DFT results

With vdW-DF2, we obtain for RbBiS2 [R-3m, rhombohedral] a unit-cell volume (hexagonal axes) of 380.8 Å³ and a number of formula units Z of 3.

Calculations on Cs2TlMoF6 [Fm-3m, cubic] with DFT (PBE) yield a unit cell volume (40 atoms) of 874.4 Å³.